Computed values

## MgVO₃ in Cmcm, substitutional Mn on the vanadium site (Mn_{V}), substituted fraction x = 1/8
HSE06 results
cell parameter a: 5.242 angstrom
lattice constant b: 10.06 angstrom
unit-cell edge length c: 5.212 angstrom
average distance from the dopant atom to the nearest neighboring atom: 1.728 angstrom
relative change in volume per atom: -0.652 %

## Ag₆ClF₇ in R3
r2SCAN results
shear modulus of elasticity: 9.2 GPa
tensile modulus: 26.1 GPa
ν: 0.42
ρ: 6.25 g/cm3
K: 54.9 GPa
universal anisotropy index A^U: 0.32

## Cr₄Fe₅ in I4/mmm
r2SCAN results
ρ: 7.85 g/cm3

## BaIn₂P₂ in P2₁/m, T = 600 K
r²SCAN+rVV10 results
median mean free path (MFP) of heat-conducting phonons: 16 nm
median group velocity vg of the heat carriers: 1.7 km s⁻¹
median lifetime of the phonons responsible for heat conduction: 8.5 ps

## MgCd₂As₂ in P3̄m1
WC results
single-crystal elastic constant C44: 22.30 GPa
polycrystalline Poisson's ratio ν (Hill average): 0.339
polycrystalline longitudinal elastic wave velocity vl: 3.912 km s⁻¹
aggregate shear-wave velocity VS: 1.933 km s⁻¹
Debye temperature from elastic constants: 230.3 K

## Ti₅WFe₄ in P4/mmm
r2SCAN results
net magnetization: 0.00 μB per atom

## BaMnFeF7 in P21/c
r²SCAN+U shifted to the HSE06 gap results
na(589 nm): 1.63
n(589 nm, E ⊥ ab): 1.65
refractive index at 589 nm for light polarized along b: 1.66

## hexagonal molybdenum ditelluride (0001) with an orthorhombic chromium sulfide bromide (001) overlayer
r²SCAN+rVV10 results
work per unit area to separate the interface into two free surfaces: 0.221 J m-2
shortest interatomic distance across the interface: 3.70 angstrom
interface dipole barrier: 0.450 eV

## Cs₂Cd₂Te₂S in C2/m
r²SCAN+rVV10 results
n(Cs 5p) per atom summed over filled states: 6.0
Cs 5p-band center vs. VBM (occupied states): -8.07 eV
n(Cd 4d) per atom summed over filled states: 10
Cd 4d-band center vs. VBM (occupied states): -8.09 eV
n(Te 5s) per atom summed over filled states: 1.9
Te 5s-band center vs. VBM (occupied states): -10.27 eV

## Sc₂Ru₅ZnB₂ in P4/mbm
r2SCAN results
atomic volume: 13.0 Å³ per atom

## Ga₂TaTe₅ in P1̄
r²SCAN+rVV10 results
ΔHf: -0.35 eV atom⁻¹

## cubic Laves phase TiCo₂
HSE06 results
near-Fermi-level density of states (DOS, window half-width ≈ 0.2 eV): 0.877 states/eV per atom

## Ca₅Sn₂As₆ in Pbam, H at an interstitial site (Hᵢ)
HSE06 results
remark: further charges may be stable
transition level ε(+1/−1) measured from the VBM: 0.79 eV
transition level ε(+1/−1) measured down from the CBM: 0.01 eV

## CaC4O4 in I41/amd, -1.6% uniaxial strain along [100]
HSE06 results
atomic volume: 13.5 Å³ per atom

## Li₂ThAs₂ in P3̄m1
r²SCAN shifted to the HSE06 gap results
n(E ⊥ c) at 589 nm: 4.46
n (E ∥ c, λ = 589 nm): 3.74

## Ra₂MgAs₂ in Ibam
r²SCAN+rVV10 results
computed direct band gap with SOC: 1.01 eV

## HfPd₃Zn₂ in P3̄m1
r2SCAN results
bandwidth of hyperbolic dispersion: 0.00 eV
average interband contribution to Im(ε) in the 800–2500 nm range: 36

## tetragonal AlInAs₂(100) [zincblende (110)]/zinc-blende zinc telluride (110) heterointerface
r²SCAN+rVV10 results
remark: not checked against measurements
valence-band offset (film minus the substrate): -0.17 eV
conduction-band offset (film minus the substrate): -0.62 eV

## MgPSeS₂ in C2/m, missing Se atom (v_{Se})
r²SCAN+rVV10 with HSE06 band edges results
remark: further charges may be stable
transition level ε(+1/0) measured from the VBM: 0.38 eV
transition level ε(+1/0) measured down from the CBM: 3.06 eV

## BiF₄ in I4/mmm
r²SCAN+rVV10 results
exfoliation energy per unit area: 9.0 meV/Å^2
energy per atom required to isolate a layer from the bulk: 26 meV atom⁻¹
exfoliation energy for a more favorable stacking order: 20.1 meV/Å^2

## GaAl3As2Sb2 in P3m1, +2.25% shear strain between [0001] and [11-20]
MS1 results
remark: doubtful: the gap is so narrow that the bands may be crossed or inverted
computed energy band gap: 0.02 eV

## Ti₂Pd₃ in C2/m
r2SCAN results
C46: 8.3 GPa

## Pt₃PdNi₄ in P4mm
PBEsol+SOC results
computed energy band gap: 0.00 eV

## Ca₂Zr₃O₈ in C2/m, substitutional Ce on the Ca site (Ce_{Ca})
r²SCAN with HSE06 band edges results
remark: further charges may be stable
number of unpaired electrons in the +2 charge state: 0.00
number of unpaired electrons in the +1 charge state: 1